DFT results

Q: What does r2SCAN and r2SCAN+rVV10 give for SiTe (space group Cm)?
A: The max. polar LO freq. is 491 cm^-1.

Task: estimate the r2SCAN + SOC result for Pd6Ni2V (space group C2/m).
Answer: spin contribution to the magnetization 0.06 T

Task: estimate the r2SCAN meta-GGA result for Ag6Pd6Ba (space group Immm).
Answer: width of the hyperbolic region 0.00 eV and absorptive part ε2 of the interband dielectric function averaged from 800 to 2500 nm 36

Task: estimate the r2SCAN meta-GGA result for CuAgCdSnSe2Te2 (space group P1).
Answer: ρ_calc 5.838 g/cm³, mean nearest-neighbour distance 2.541 angstrom, length of lattice vector a 6.176 angstrom, b-axis lattice constant 6.195 angstrom, c 7.420 angstrom and average distance from the Sn site to its 4 nearest neighbors 2.693 angstrom